- Ba2PdF6 (space group Cmce), electrons: HSE06 with spin–orbit coupling (remark: The electrons are so heavy that they may hop rather than move in bands, which the calculation assumes) highest power factor over relaxation time (300 K) 4.6 ×10¹⁰ W/(m K² s), highest power factor over relaxation time (600 K) 3.0 ×10¹⁰ W/(m K² s), highest power factor over relaxation time (900 K) 2.1 ×10¹⁰ W/(m K² s)
- Sr2ZnSbAs (space group P21/m): r2SCAN+rVV10 bulk modulus 36 GPa
- Al2Ga2CdZn3Ca2 (space group No. 5): DFT (r2SCAN) density 4.890 g/cm³, mean distance to the nearest neighbour 2.674 Å, lattice constant a 5.870 Å, lattice constant b 11.38 Å, lattice constant c 5.922 Å, β of the conventional cell 91.00 °
- PtSTe/PtS2 bilayer: HSE06 with r2SCAN's spin-orbit shift calculated lower sheet's gap 2.621 eV, calculated upper sheet's gap 1.230 eV
- V5Se4S4 (space group No. 12): DFT (r2SCAN) energy above hull 8 meV/atom, cohesive energy 4.57 eV/atom, density 4.77 g/cm³
- La4RuSe2S (space group P2/m): r2SCAN+rVV10 permittivity at 633 nm (ε1) 6.7, permittivity at 633 nm (ε2) 7.9
- BaNa4As2 (space group No. 166): DFT-PBEsol (remark: doubtful) mean electronic relative permittivity 9.710, long-wavelength refractive index (mean over directions) 3.116
- Nb2Ti5O14 (space group No. 65): r2SCAN+U density 4.69 g/cm³
- Sn2Ni2Ce (space group No. 139): DFT (r2SCAN) colour CIELAB (L*) 67, colour CIELAB (a*) 5
- Rb4AmO4 (space group C2/m): DFT (r2SCAN) electrons per atom (filled shells, O 2p) 5.0, band centre from the Fermi level (filled shells, O 2p) -2.72 eV
- Pb2CdS2Se (space group P-3m1): DFT (LDA) electron effective mass 0.24 m_e
- indium monoselenide (space group No. 12): r2SCAN+rVV10 energy above hull 36 meV/atom, cohesive energy 3.29 eV/atom, density 5.41 g/cm³ [experiment: InSe (phase not stated): density 5.55 g/cm³]
- SnPd6Sr2As (space group No. 166): DFT (r2SCAN) mean Bader charge (Sr) 1.47 e, mean Bader charge (Pd) -0.55 e, mean Bader charge (Sn) 0.42 e, mean Bader charge (As) -0.09 e
- Ta3W2Mo3 (space group Pmmm): DFT (r2SCAN) volume 16.4 Å³/atom
- Rh3CaO4 (space group No. 223), neutral oxygen vacancy, supercell of 32 atoms: DFT-PBEsol (remark: doubtful: the average over energy may be far from the value at the Fermi level itself, and can even change the other way) density of states within about 0.4 eV of the Fermi level 0.847 states/eV per atom
- GaRh5Ti2 (space group No. 55): DFT (r2SCAN) permittivity at 633 nm (ε1) 19, permittivity at 633 nm (ε2) 36